DFT-r2SCAN gives Pt2Ba6Se [R3] a Ba 5p electron count per atom (filled states) of 6.0, a mean energy of the filled barium 5p states measured from the Fermi level of -14.38 eV, a Pt 5d electron count per atom (filled states) of 9.5, a mean energy of the filled platinum 5d states measured from the Fermi level of -2.91 eV, a Se 4p electron count per atom (filled states) of 5.5 and a mean energy of the filled selenium 4p states measured from the Fermi level of -3.39 eV.
r2SCAN shifted to the HSE06 gap predicts that AcCdPO [P4/nmm] has a refractive index n (λ → ∞) of 2.82, a high-frequency dielectric constant of 7.93, a real part of the complex refractive index at 589 nm of 3.21, a Δn (long-wavelength limit) of 0.116, a birefringence at 589 nm of 0.308 and a photon energy hν at the 1 per micron onset of direct absorption of 2.14 eV.
r2SCAN+rVV10 predicts that C17H17NO2S [P21] has a N 2p electron count per atom (filled states) of 3.8, a centre of gravity of the occupied N 2p states with respect to the top of the valence band of -5.97 eV, a S 3p electron count per atom (filled states) of 4.0 and a centre of gravity of the occupied S 3p states with respect to the top of the valence band of -2.30 eV.
r2SCAN+rVV10 predicts that K3Nd(C2O4)3·3H2O [P-1] has a mean Bader effective charge QB of K of 0.89 e, a mean Bader effective charge QB of Nd of 2.32 e, a mean Bader effective charge QB of H of 0.62 e, a mean Bader effective charge QB of C of 1.74 e and a mean Bader effective charge QB of O of -1.28 e.
r2SCAN+rVV10 with HSE06 band edges predicts that a V(Cd) center in CdMgTeSe [R3m] (remark: further charges may be stable) has a (−/2−) CTL above the VBM of 1.07 eV and a (−/2−) CTL below the CBM of 0.76 eV.
DFT-r2SCAN predicts that Sr7Al13 [P-3m1] has an elastic stiffness C11 of 98.5 GPa, an elastic stiffness C12 of 22.7 GPa, an elastic stiffness C13 of 22.5 GPa, an elastic stiffness C33 of 94.4 GPa, an elastic stiffness C44 of 35.4 GPa and an elastic stiffness C14 of -5.8 GPa.
DFT-r2SCAN gives CsClF6 [R-3m] (remark: doubtful) a directional harmonic mean hole mass ⟨1/mh*⟩⁻¹ of 6.358 m0.
r2SCAN with HSE06 band edges predicts that a Si(Ga) center in CaGaO4B [Ccc2] (at the chemical potential limit most favorable to the defect) has an E_f(q = +1, EF = E_VBM) of -3.42 eV, an E_f(q = 0, EF = E_VBM) of 1.76 eV and an E_f(q = -1, EF = E_VBM) of 7.18 eV.
PBEsol+DMFT predicts that Re2NbS4Se2 [P3m1] has a long-time d-shell moment in the paramagnet (maximum over sites) of 0.222 Bohr magnetons, a max. d-shell μ_inst of 1.712 Bohr magnetons and a quasiparticle mass enhancement of 1.052.
r2SCAN with HSE06 band edges predicts that O on F's site in Ag2HfF6 [P-62m] (site 3f at 0.23 0 0) (remark: further charges may be stable) has a number of unpaired electrons (q = 0) of 1 and a number of unpaired electrons (q = -1) of 0.00.
r2SCAN+rVV10 gives Ag2PtF6 [R-3] a vibrational free energy at 50 K of 46 meV/atom, a vibrational free energy at 100 K of 41 meV/atom, a vibrational free energy at 200 K of 23 meV/atom, a vibrational free energy at 298 K of -4 meV/atom, a vibrational free energy at 600 K of -127 meV/atom and a vibrational free energy at 1000 K of -347 meV/atom.
r2SCAN with HSE06's shift gives amorphous Sb37Ge27Te36 (remark: a learned potential made the glass) a RI at 1550 nm of 5.198.
r2SCAN+rVV10 gives C6H4HgN4S2 [C2/c] a bulk modulus K of 15 GPa.
r2SCAN+SOC gives PdLiNaF6 [P42nm] a SOC-induced valence-band spin splitting of 0.00 meV and a spin-orbit-induced spin splitting in the conduction band of 0.00 meV.
DFT-r2SCAN gives NiSr2Si3 [Fmmm] an ε2^inter(3 eV) of 12 and an ε2^inter(5 eV) of 7.9.
r2SCAN+SOC gives holes in Sr2AgSbO6 [P21/c] (remark: The undoped crystal's own electrons and holes change the coefficient by 10 μV/K or more up to 10¹⁸ per cm³ at 900 K, and the second set's often at heavier doping and lower temperature too. Those values hang on the gap, and on giving electrons and holes the same relaxation time. r2SCAN usually makes a gap too narrow) a Seebeck coefficient α for a doping density of 1e+18/cm³ at 900 K of 724 μV/K, a Seebeck coefficient α for a doping density of 1e+19/cm³ at 900 K of 641 μV/K, a Seebeck coefficient α for a doping density of 1e+20/cm³ at 900 K of 444 μV/K and a Seebeck coefficient α for a doping density of 1e+21/cm³ at 900 K of 248 μV/K.